[PBEsol] BCT-ZnO, +0.8% strain applied along the [001] axis: E(ε) − E(0) = 0.261 meV/atom, applied uniaxial stress (σ > 0 for tension) = 0.921 GPa
[r2SCAN] KAuO2 in Cmcm, -1.5% biaxial strain in the (001) plane: calculated bandgap = 1.87 eV
[r2SCAN+SOC] Ba3 O4 Zn1 in R-3c, p-type carriers: thermopower at 600 K for a doping level of 1e+18 cm⁻³ = 758 uV/K, thermopower at 600 K for a doping level of 1e+19 cm⁻³ = 560 uV/K, thermopower at 600 K for a doping level of 1e+20 cm⁻³ = 362 uV/K, thermopower at 600 K for a doping level of 1e+21 cm⁻³ = 173 uV/K
[r2SCAN] GaAl2As3 in Cc, neutral Al vacancy, site 4a at 0.0 0.25 0.5, Al-rich: unrelaxed E_form = 4.53 eV, net moment change = 3 Bohr magnetons
[r2SCAN] Ca2 Cu2 In1 Pd5 in P4/mbm, Zr in dilute solid solution (remark: it replaces Ca): E_sol at the solubility limit = 0.98 eV, ΔV on adding the solute = -5.8 Å³ per solute atom
[r2SCAN] Al1 C1 Ta1 Zr1 in P-6m2: n(Zr 4d) per atom summed over filled states = 3.0, Zr 4d-band center vs. E_F (occupied states) = -2.74 eV, n(Ta 5d) per atom summed over filled states = 3.9, Ta 5d-band center vs. E_F (occupied states) = -3.26 eV, n(Al 3p) per atom summed over filled states = 2.2, Al 3p-band center vs. E_F (occupied states) = -2.78 eV
[HSE06+SOC] La2 O1 Te2 in Ibam: σ_cc/τ at zero doping and T = 300 K = 1.8e-05 ×10¹⁸ per Ω m s, σ_cc/τ at zero doping and T = 600 K = 0.014 ×10¹⁸ per Ω m s, σ_cc/τ at zero doping and T = 900 K = 0.17 ×10¹⁸ per Ω m s
[r2SCAN] Mo1 N2 Zn1 in P63/mmc, +0.5% biaxial strain parallel to (0001): E(ε) − E(0) = 0.988 meV/atom, mean in-plane stress (negative in compression) = 3.337 GPa